Compound, Space group, Functional, Remark, Surface energy [J/m2]
As10Cs2Na2P2Si11Sn(001) surface, P1, DFT-r2SCAN, may be polar, 0.31